Computed values

When NiY₂F₈ (space group C2/m, monoclinic) is calculated with r2SCAN+U, the net magnetic moment is 0.00 μB per formula unit.
We ran r2SCAN on Al₂₄Ca₁₅SrO₅₂ (space group R3m, rhombohedral) and found that its net magnetic moment is 0.00 μB per formula unit.
We ran r2SCAN on Ga₂Hf₃N (space group P4₁32, cubic) (remark: the magnetic order is undecided) and found that its net magnetic moment is 0.50 μB per formula unit.
We ran r2SCAN on PbZn₅La₂ (space group Cmcm, orthorhombic) and found that its net magnetic moment is 0.00 μB per formula unit.
When AcPrI₆ (space group P-6, hexagonal) is calculated with r2SCAN (remark: 4f moments left out), the net magnetic moment is 0.00 μB per formula unit.
We ran r2SCAN+U on MoBiF₆ (space group R-3, rhombohedral) and found that its net magnetic moment is 3.00 μB per formula unit.
When InY₂Ge₂ (space group P4/mbm, tetragonal) is calculated with PBE, the net magnetic moment is 0.00 μB per formula unit.
We ran r2SCAN+rVV10 on Ba2ErPaO6 (space group C2/m) (remark: 4f moments left out) and found that its net magnetic moment is 0.00 μB per formula unit.